Compound & Symmetry & Method & Result \\
\hline
α-KYW$_{2}$O$_{8}$ & - & r²SCAN & volume of the conventional unit cell (Z = 4) 631.7 Å³ \\
triclinic C$_{7}$H$_{15}$BF$_{3}$N$_{3}$O$_{3}$S & P-1, No. 2 & r2SCAN+rVV10 & conventional cell volume (66 atoms) 598.6 Å³ \\
orthorhombic GeSe & - & r2SCAN+D4 & unit-cell volume 191.6 Å³; number of formula units Z 4 \\
tetragonal Ca$_{4}$InBi & P4/mmm, No. 123 & r²SCAN & unit cell volume 220.6 Å³; number of formula units Z 1; volume per atom 36.77 Å³ \\